{"compound": "Ge15Si", "space_group": "P3m1", "method": "SCAN", "unit cell volume [Å³]": 360.7, "number of formula units Z": 1, "volume per atom [Å³]": 22.54}
{"compound": "WCu3As4", "space_group": "P-6m2", "method": "r2SCAN+rVV10", "unit cell volume [Å³]": 129.4, "number of formula units Z": 1, "volume per atom [Å³]": 16.18}
{"compound": "MgHg2Be2S5", "space_group": "Imm2", "method": "SCAN+rVV10", "unit cell volume (Z = 2) [Å³]": 398.1}
{"compound": "Y2BiO2", "space_group": "I4/mmm", "method": "r2SCAN+rVV10", "unit cell volume [Å³]": 199.6, "number of atoms in the cell": 10}
{"compound": "Tl8PbSnTe6", "space_group": "I4/m", "method": "r2SCAN+rVV10", "unit cell volume [Å³]": 1024, "number of atoms in the cell": 32}
{"compound": "ThPd2Si2", "space_group": "I4/mmm", "method": "LDA", "unit cell volume (Z = 2) [Å³]": 171.1, "volume per atom [Å³]": 17.11}
{"compound": "Sn3As2Te2S4", "space_group": "R-3m", "method": "r2SCAN+rVV10", "unit cell volume (hexagonal axes) [Å³]": 817.1, "number of formula units Z": 3}
{"compound": "CaLa4Te5", "space_group": "I4/mmm", "method": "PET-MAD-S 1.6 (machine-learned potential)", "unit cell volume (Z = 2) [Å³]": 669.9, "volume per atom [Å³]": 33.50}
{"compound": "Lu2Zr2S7", "space_group": "Fd-3m", "method": "LDA", "unit cell volume [Å³]": 1917, "number of formula units Z": 8, "volume per atom [Å³]": 21.78}
{"compound": "RhPtZnCd", "space_group": "Pmmm", "method": "MS0", "unit cell volume (Z = 1) [Å³]": 60.03}
{"compound": "AgCo7", "space_group": "P4/mmm", "method": "r2SCAN+rVV10", "unit cell volume [Å³]": 92.58, "number of formula units Z": 1, "volume per atom [Å³]": 11.57}
{"compound": "rock-salt ZrC", "space_group": "Fm-3m", "method": "PBE", "unit cell volume (Z = 4) [Å³]": 104.4}